First-principles data

* CaSnO2S (P4mm, tetragonal): r²SCAN elastic constant C11 182 GPa, elastic constant C12 85.6 GPa, elastic constant C13 52.7 GPa, elastic constant C33 140 GPa, elastic constant C44 32.9 GPa, elastic constant C66 79.3 GPa
* Ni2AuAl2 (P4/mbm): r²SCAN interband contribution to ε_2 at 0.5 eV 38, interband contribution to ε_2 at 0.75 eV 26, interband contribution to ε_2 at 1 eV 18, interband contribution to ε_2 at 1.25 eV 13, interband contribution to ε_2 at 1.5 eV 13, interband contribution to ε_2 at 2 eV 25
* CBrN (Pmmn, orthorhombic), at 6 gigapascals: HSE06+BSE binding energy E_b of the lowest-energy direct exciton 1.333 eV, E_opt (first bright exciton) 4.870 eV, n at 589 nm including e–h interaction 2.029
* Rb3MgH5 (I4/mcm, tetragonal): r²SCAN Fröhlich coupling constant α for holes 4.39, E_bind of the hole polaron 317 meV, effective mass of the hole polaron 4.0 m₀, mean LO phonon frequency ω_LO 68 meV
* CsRbSnSe2S (C2/m, monoclinic): HSE06 calculated bandgap energy 2.92 eV
* β-Al2TiO5 (Cmcm): r²SCAN energy above the ground-state hull 23 meV per atom, cohesion energy 6.55 eV per atom, ρ 3.72 g/cm3; vs experiment: density 3.73 g/cm³ (tielite (pseudobrookite type))
* SrCu2Sn2 (C2/m, monoclinic): r²SCAN worst-axis ρ_0λ 20.5 ×10⁻¹⁶ Ω m²
* Li2AgMnCl6 (P1), neutral Mn-on-Li antisite (site 2 of 2), 30-atom cell: r²SCAN net magnetic moment of the simulation cell (spin only) 18 μ_B, maximum spin magnetic moment on a single atom 4.524 μ_B